First-principles data

[r2SCAN meta-GGA] Y₇Te [Cmcm]: elastic constant (C44) = 28.5 GPa, elastic constant (C55) = 38.2 GPa, elastic constant (C66) = 31.1 GPa
[r2SCAN meta-GGA] UGa₃ [Pm3̄m]: elastic constant (C11) = 166 GPa, elastic constant (C12) = 55.8 GPa, elastic constant (C44) = 71.2 GPa
[r2SCAN meta-GGA] RbSO4F [P-1]: elastic constant (C45) = 0.7 GPa, elastic constant (C46) = 1.3 GPa, elastic constant (C56) = -1.1 GPa
[r2SCAN meta-GGA] Ca₃Au₄Zn₂ [C2/m]: elastic constant (C44) = 20.8 GPa, elastic constant (C55) = 24.9 GPa, elastic constant (C66) = 25.3 GPa, elastic constant (C15) = -6.5 GPa, elastic constant (C25) = -17.3 GPa, elastic constant (C35) = -11.9 GPa